Simulation summary

Co2FeRuS5 (Cm) by r2SCAN+rVV10 -> unit cell volume 297.7 Å³, number of atoms in the cell 18, volume per atom 16.54 Å³
CdICl (Pna21) by r2SCAN -> unit cell volume (Z = 4) 455.9 Å³
Mg4ZrScFe2Rh8 (I4/mmm) by PBEsol -> cell volume 469.5 Å³, number of atoms in the cell 32, volume per atom 14.67 Å³
AgGaSeSO8 (Cm) by MACE-MPA-0+D3(BJ) (machine-learned potential) -> volume of the conventional unit cell 319.8 Å³, number of formula units Z 2
AuBiTe2 (P3m1) by PBE -> cell volume V (4 atoms) 149.9 Å³
PtAlNbO6 (Pbcn) by r2SCAN -> cell volume V 370.4 Å³, number of atoms in the cell 36, volume per atom 10.29 Å³
Nb3Sn (niobium-three-tin) (Pm-3m) by PBE -> cell volume V (Z = 1) 75.24 Å³
BaRh2P2 (I4/mmm) by PBEsol -> unit-cell volume 191.6 Å³, number of formula units Z 2